Calculated properties

Crystal, Space group, Method, Result
PtCaAs, #187, r²SCAN, cell volume V 192.3 Å³; number of atoms in the cell 9
Mo3Zn2O8, #186, HSEsol, cell volume V (26 atoms) 277.7 Å³
hcp Gd, P63/mmc, BLYP, cell volume V (2 atoms) 68.38 Å³
PbZn4SSe4, R3m, MACE-MPA-0 (machine-learned potential), "cell volume V (hexagonal axes, 30 atoms) 618.5 Å³"
PdBa2P3, #14, r2SCAN+rVV10, cell volume V 595.4 Å³; number of formula units Z 4
hcp Zn, -, MACE-MPA-0 (machine-learned potential), cell volume V (2 atoms) 30.37 Å³
TaAs, R3m, r²SCAN, "cell volume V (hexagonal axes, Z = 6) 211.1 Å³"
vulcanite CuTe, Pmmn, r2SCAN+rVV10, cell volume V (Z = 2) 90.84 Å³